First-principles data

formula & symmetry & functional & result \\
\hline
HfPt$_{7}$ & #225 & HSE06 & volume of the conventional unit cell 499.8 Å³; number of formula units Z 4; volume per atom 15.62 Å³ \\
rock-salt KBr & #225 & PBEsol & volume of the conventional unit cell 281.9 Å³; number of atoms in the cell 8 \\
CaOsSi & #129 & r2SCAN & volume of the conventional unit cell (6 atoms) 121.4 Å³ \\
K3Sr5Ge4Ta4O24 & P-6m2 & r2SCAN & volume of the conventional unit cell (Z = 1) 493.6 Å³ \\
Hf2InAl & I-4m2 & MACE-MPA-0 (machine-learned potential) & volume of the conventional unit cell (8 atoms) 162.6 Å³; volume per atom 20.32 Å³ \\
Zr$_{2}$Mn$_{3}$Si & #194 & r2SCAN & volume of the conventional unit cell (Z = 2) 195.0 Å³ \\
Hf3Cr2In3 & P63/mcm & PBE & volume of the conventional unit cell (Z = 2) 320.3 Å³; volume per atom 20.02 Å³ \\
Mg3ScAlN4 & Pna21 & r2SCAN & volume of the conventional unit cell 891.4 Å³; number of atoms in the cell 72 \\
HgZnS$_{2}$ & #31 & r2SCAN+SOC & volume of the conventional unit cell 179.0 Å³; number of atoms in the cell 8 \\
Ba$_{2}$TaN$_{3}$ & #64 & r2SCAN & volume of the conventional unit cell 977.8 Å³; number of formula units Z 8 \\
Al4AsSb3 & R3m & PBEsol & volume of the conventional unit cell (hexagonal axes) 664.7 Å³; number of atoms in the cell 24; volume per atom 27.69 Å³ \\
MgCd2HgSe4 & I-42m & PBEsol & volume of the conventional unit cell (16 atoms) 444.2 Å³ \\
Hg$_{5}$Zn$_{3}$S$_{7}$Se & #156 & PET-MAD-S 1.6 (machine-learned potential) & volume of the conventional unit cell 382.9 Å³; number of atoms in the cell 16 \\
Na$_{3}$SeF & #221 & r2SCAN & volume of the conventional unit cell (Z = 1) 89.75 Å³ \\
Cd4MgS3Te2 & Cm & r2SCAN & volume of the conventional unit cell (20 atoms) 572.1 Å³ \\
Li2ScGaTe4 & I-4 & AM05 & volume of the conventional unit cell (16 atoms) 517.0 Å³ \\